K$_{2}$YBiS$_{4}$ (space group #10)
functional: DFT (r2SCAN)
unit-cell volume (Z = 1): 212.7 Å³

Mg3HgS3Te (space group Pmm2)
functional: PET-MAD-S 1.6 (machine-learned potential)
cell volume V: 206.2 Å³
number of atoms in the cell: 8
volume per atom: 25.78 Å³

Cs$_{2}$IrO$_{2}$Cl$_{4}$ (space group #139)
functional: r²SCAN+rVV10
unit cell volume: 485.5 Å³
number of formula units Z: 2

(KrF$_{2}$)(ClF$_{5}$) (space group #19)
functional: r²SCAN+rVV10
unit cell volume: 554.0 Å³
number of atoms in the cell: 36

AgV$_{3}$F$_{10}$ (space group #43)
functional: PBE+U
unit cell volume: 1654 Å³
number of formula units Z: 8

MgZn3O4 (space group Pm-3m)
functional: DFT-PBEsol
unit cell volume: 76.95 Å³
number of formula units Z: 1
volume per atom: 9.619 Å³

KLiZnSe$_{2}$ (space group #119)
functional: DFT (r2SCAN)
volume of the unit cell: 232.0 Å³
number of formula units Z: 2

ThCu$_{2}$Sn$_{2}$ (space group #129)
functional: r²SCAN+SOC
volume of the conventional unit cell (10 atoms): 207.6 Å³

NiPdSi (space group #189)
functional: DFT (r2SCAN)
unit cell volume (9 atoms): 111.9 Å³
volume per atom: 12.43 Å³

ThNiPb (space group #189)
functional: r²SCAN+rVV10
conventional cell volume: 201.2 Å³
number of atoms in the cell: 9

zircon-type ScVO4 (space group I41/amd)
functional: DFT (r2SCAN)
cell volume V (24 atoms): 281.3 Å³
volume per atom: 11.72 Å³

CsLi$_{2}$P (space group #166)
functional: DFT (r2SCAN)
cell volume V (hexagonal axes, 12 atoms): 305.2 Å³
volume per atom: 25.43 Å³

ordered Hf$_{0.5}$Zr$_{0.25}$Ti$_{0.25}$PdGe$_{2}$ (space group #107)
functional: r²SCAN+SOC
unit cell volume: 537.2 Å³
number of atoms in the cell: 32

Ca2In2S5 (space group P-3m1)
functional: DFT (LDA)
cell volume (9 atoms): 213.1 Å³

Ga4Al2PBi5 (space group R3)
functional: DFT (r2SCAN)
conventional cell volume (hexagonal axes, Z = 3): 1071 Å³
volume per atom: 29.74 Å³

Ba$_{2}$Bi$_{2}$O$_{7}$ (space group #12)
functional: PET-MAD-S 1.6 (machine-learned potential)
unit cell volume (Z = 2): 475.8 Å³
volume per atom: 21.63 Å³

Pd$_{6}$B (space group #31)
functional: DFT (r2SCAN)
cell volume: 195.4 Å³
number of atoms in the cell: 14

Ta$_{5}$Ni (space group #123)
functional: DFT-PBEsol
volume of the conventional unit cell: 98.86 Å³
number of atoms in the cell: 6

MgAuAl$_{4}$ (space group #12)
functional: HISS+SOC
cell volume V: 202.3 Å³
number of atoms in the cell: 12

AgSn (space group P4/nmm)
functional: DFT-PBEsol
volume of the conventional unit cell (Z = 2): 84.74 Å³
volume per atom: 21.18 Å³

B$_{7}$N$_{5}$P$_{2}$ (space group #160)
functional: DFT (r2SCAN)
cell volume (hexagonal axes, Z = 3): 312.3 Å³

KInTe$_{2}$ (space group #140)
functional: PET-OMat-S (machine-learned potential)
unit-cell volume (Z = 4): 583.1 Å³

PdIn (space group #221)
functional: DFT-PBEsol
volume of the unit cell (2 atoms): 34.34 Å³

Hg4 S1 Se1 Te2 (space group Ama2)
functional: DFT (r2SCAN)
cell volume V: 1010 Å³
number of formula units Z: 4

In$_{4}$BP$_{3}$Sb$_{2}$ (space group #8)
functional: hybrid DFT (HSE06)
cell volume V (Z = 2): 510.1 Å³

Fr$_{6}$I$_{5}$Cl (space group #12)
functional: r²SCAN+rVV10
cell volume V: 1364 Å³
number of atoms in the cell: 24

ScInGa2N4 (space group R-3m)
functional: PET-OMAD-S (machine-learned potential)
cell volume (hexagonal axes): 255.3 Å³
number of formula units Z: 3

YRuPt (space group #74)
functional: DFT-PBEsol
unit cell volume (12 atoms): 212.3 Å³

ordered Cd$_{0.5}$Zn$_{0.5}$Br$_{2}$ (space group #110)
functional: DFT (r2SCAN)
volume of the unit cell: 3180 Å³
number of atoms in the cell: 96

MnAsTe3 (space group C2/m)
functional: rev-vdW-DF2
volume of the unit cell (20 atoms): 545.2 Å³

SrCu$_{4}$Se$_{4}$ (space group #166)
functional: DFT (r2SCAN)
conventional cell volume (hexagonal axes, Z = 3): 597.2 Å³

ScTaC$_{2}$ (space group #194)
functional: DFT (r2SCAN)
cell volume V (8 atoms): 93.44 Å³